MgS₃Si (space group #11) by r2SCAN+rVV10 -> vibrational entropy S_vib at T = 50 K 9.5 J/(mol K), vibrational entropy S_vib at T = 100 K 34.0 J/(mol K), vibrational entropy S_vib at T = 200 K 83.5 J/(mol K), vibrational entropy S_vib at T = 298 K 122.5 J/(mol K), vibrational entropy S_vib at T = 600 K 202.0 J/(mol K), vibrational entropy S_vib at T = 1000 K 264.0 J/(mol K)
Co₄CuPt₂(112̄0) (space group #166), 3.9 Å film by PBEsol+DMFT -> γ 217.56 mJ/(mol K²)
FeIrSi₂Y (space group #119) by PBEsol+DMFT -> γ 6.145 mJ/(mol K²)
AuRu₅Sc₆ (space group #71) by r2SCAN -> energy above the convex hull 0.0 meV atom⁻¹, E_coh 5.59 eV per atom, DOS at EF 0.55 per eV per atom, Sommerfeld parameter γ from the bare DOS at EF 15.5 mJ/(mol K²), mass density 8.07 g/cc, formation energy with SOC -0.671 eV per atom
AuInMg₂ (space group #123) by r2SCAN -> energy above the convex hull 20 meV atom⁻¹, E_coh 2.69 eV per atom, DOS at EF 0.31 per eV per atom, Sommerfeld parameter γ from the bare DOS at EF 2.88 mJ/(mol K²), mass density 7.43 g/cc, formation energy with SOC -0.386 eV per atom
CLaSi₂V₂ (space group #123) by r2SCAN -> minimum optical phonon frequency ω_min at the Γ point (imaginary modes negative) 157.0 cm^-1, average linear thermal expansion coefficient at 300 K 7.697 ppm/K, Gruneisen gamma at 300 K 1.541, isobaric heat capacity Cp at T = 300 K 129.42 J/(mol K), S at 298.15 K 132.36 J/(mol K)
Mn2B3 (space group Cmcm) by r2SCAN -> energy above the convex hull 36 meV atom⁻¹, E_coh 5.36 eV per atom, DOS at EF 0.43 per eV per atom, Sommerfeld parameter γ from the bare DOS at EF 5.05 mJ/(mol K²), mass density 5.79 g/cc
Ba₂ClCo₂F₇ (space group #11) by r2SCAN+U -> vibrational entropy S_vib at T = 50 K 35 J/(mol K), vibrational entropy S_vib at T = 100 K 113 J/(mol K), vibrational entropy S_vib at T = 200 K 252 J/(mol K), vibrational entropy S_vib at T = 298 K 354 J/(mol K), vibrational entropy S_vib at T = 600 K 552 J/(mol K), vibrational entropy S_vib at T = 1000 K 702 J/(mol K)
CTiY (space group #129), on the lattice of YTiO by PBEsol+DMFT -> γ 6.552 mJ/(mol K²)
Be₂Ni₃Y (space group #191) by r2SCAN -> energy above the convex hull 0.0 meV atom⁻¹, E_coh 4.73 eV per atom, DOS at EF 0.44 per eV per atom, Sommerfeld parameter γ from the bare DOS at EF 6.18 mJ/(mol K²), mass density 6.44 g/cc
Co₂Ni (space group #12) by PBEsol+DMFT -> γ 63.63 mJ/(mol K²)
Ba3MnSb2O9 (space group P-3m1) by r2SCAN+U -> vibrational entropy S_vib at T = 50 K 26 J/(mol K), vibrational entropy S_vib at T = 100 K 100 J/(mol K), vibrational entropy S_vib at T = 200 K 246 J/(mol K), vibrational entropy S_vib at T = 298 K 362 J/(mol K), vibrational entropy S_vib at T = 600 K 596 J/(mol K), vibrational entropy S_vib at T = 1000 K 780 J/(mol K)
O₅Ti₄ (space group #87), +2% biaxial strain in the (001) plane, other dimensions held by PBEsol+DMFT -> γ 14.562 mJ/(mol K²)
MoWCo6 (space group Cmmm) by PBEsol+DMFT -> γ 50.904 mJ/(mol K²)
NiSi₅Y₁₀ (space group #42) by r2SCAN -> energy above the convex hull 45 meV atom⁻¹, E_coh 4.98 eV per atom, DOS at EF 0.65 per eV per atom, Sommerfeld parameter γ from the bare DOS at EF 24.6 mJ/(mol K²), mass density 4.69 g/cc
Ca₂CsKSb₂ (space group #99) by r2SCAN+rVV10 -> molar heat capacity at constant volume at 50 K 81.0 J/(mol K), molar heat capacity at constant volume at 100 K 120.6 J/(mol K), molar heat capacity at constant volume at 200 K 141.0 J/(mol K), molar heat capacity at constant volume at 298 K 145.8 J/(mol K), molar heat capacity at constant volume at 600 K 148.8 J/(mol K), molar heat capacity at constant volume at 1000 K 149.4 J/(mol K)
AuLaZn₂ (space group #216) by r2SCAN -> energy above the convex hull 168 meV atom⁻¹, E_coh 3.00 eV per atom, DOS at EF 0.43 per eV per atom, Sommerfeld parameter γ from the bare DOS at EF 4.08 mJ/(mol K²), mass density 9.20 g/cc, formation energy with SOC -0.432 eV per atom
O₄PtZn₂ (space group #95) by r2SCAN -> molar heat capacity at constant volume at 50 K 20.3 J/(mol K), molar heat capacity at constant volume at 100 K 54.6 J/(mol K), molar heat capacity at constant volume at 200 K 105.7 J/(mol K), molar heat capacity at constant volume at 298 K 133.7 J/(mol K), molar heat capacity at constant volume at 600 K 162.4 J/(mol K), molar heat capacity at constant volume at 1000 K 170.1 J/(mol K)
Cu₉Ga₄(s) by r2SCAN -> relative volume of formation -9.95 %, formation enthalpy -147.5 kJ/mol, formation energy relative to competing phases -102.2 kJ/mol, Young's modulus 185.100 GPa, incompressibility 142.6 GPa, polycrystalline shear modulus 72.1 GPa
SmCuP2 (space group I4/mmm) by r2SCAN -> energy above the convex hull 37 meV atom⁻¹, DOS at EF 0.19 per eV per atom, Sommerfeld parameter γ from the bare DOS at EF 1.84 mJ/(mol K²), mass density 6.51 g/cc
Au₄GaNi (space group #65) by PBEsol+DMFT -> γ 7.494 mJ/(mol K²)
PbTiS2 (space group R-3m) by r2SCAN -> energy above the convex hull 4 meV atom⁻¹, E_coh 4.54 eV per atom, DOS at EF 0.55 per eV per atom, Sommerfeld parameter γ from the bare DOS at EF 5.16 mJ/(mol K²), mass density 5.92 g/cc, formation energy with SOC -1.177 eV per atom
PtBi₂ with Zn substituted for 2 of the 8 Pt atoms and Pb for 5 of the 16 Bi atoms by r2SCAN (remark: it fails the test of stability) -> relative volume of formation -6.15 %, formation enthalpy -0.153 eV/atom, formation energy relative to competing phases 0.090 eV/atom
SrScNi10 (space group Pmmm) by r2SCAN -> energy above the convex hull 32 meV atom⁻¹, E_coh 4.48 eV per atom, DOS at EF 0.78 per eV per atom, Sommerfeld parameter γ from the bare DOS at EF 22.0 mJ/(mol K²), mass density 7.47 g/cc
TaW₂ (space group #164) by r2SCAN -> energy above the convex hull 34 meV atom⁻¹, E_coh 8.05 eV per atom, DOS at EF 0.40 per eV per atom, Sommerfeld parameter γ from the bare DOS at EF 2.85 mJ/(mol K²), mass density 18.45 g/cc, formation energy with SOC -0.084 eV per atom
C₂₄H₂₄F₆PS₁₆ (space group #2) by r2SCAN+rVV10 -> energy above the convex hull 147 meV atom⁻¹, E_coh 4.46 eV per atom, DOS at EF 0.06 per eV per atom, Sommerfeld parameter γ from the bare DOS at EF 9.2 mJ/(mol K²), mass density 1.91 g/cc
CaLu2O4 (space group Cmcm) by r2SCAN -> molar heat capacity at constant volume at 50 K 25.9 J/(mol K), molar heat capacity at constant volume at 100 K 64.4 J/(mol K), molar heat capacity at constant volume at 200 K 119.0 J/(mol K), molar heat capacity at constant volume at 298 K 143.5 J/(mol K), molar heat capacity at constant volume at 600 K 165.9 J/(mol K), molar heat capacity at constant volume at 1000 K 171.5 J/(mol K)
CoIn₄Y (space group #51) by r2SCAN -> energy above the convex hull 104 meV atom⁻¹, E_coh 3.33 eV per atom, DOS at EF 0.21 per eV per atom, Sommerfeld parameter γ from the bare DOS at EF 3.00 mJ/(mol K²), mass density 7.76 g/cc
AgO₄PtRh (space group #74) by r2SCAN -> molar heat capacity at constant volume at 50 K 26.6 J/(mol K), molar heat capacity at constant volume at 100 K 53.9 J/(mol K), molar heat capacity at constant volume at 200 K 101.5 J/(mol K), molar heat capacity at constant volume at 298 K 130.9 J/(mol K), molar heat capacity at constant volume at 600 K 161.7 J/(mol K), molar heat capacity at constant volume at 1000 K 169.4 J/(mol K)
CaGe₃ (space group #139) by r2SCAN -> vibrational entropy S_vib at T = 50 K 19.6 J/(mol K), vibrational entropy S_vib at T = 100 K 59.6 J/(mol K), vibrational entropy S_vib at T = 200 K 118.4 J/(mol K), vibrational entropy S_vib at T = 298 K 156.0 J/(mol K), vibrational entropy S_vib at T = 600 K 224.4 J/(mol K), vibrational entropy S_vib at T = 1000 K 275.2 J/(mol K)
SrPd4In6 (space group I-42m) by r2SCAN -> energy above the convex hull 33 meV atom⁻¹, E_coh 3.54 eV per atom, DOS at EF 0.52 per eV per atom, Sommerfeld parameter γ from the bare DOS at EF 13.6 mJ/(mol K²), mass density 8.06 g/cc
AuGaZnZr (space group #47) by r2SCAN -> energy above the convex hull 66 meV atom⁻¹, E_coh 3.83 eV per atom, DOS at EF 0.44 per eV per atom, Sommerfeld parameter γ from the bare DOS at EF 4.12 mJ/(mol K²), mass density 10.17 g/cc, formation energy with SOC -0.486 eV per atom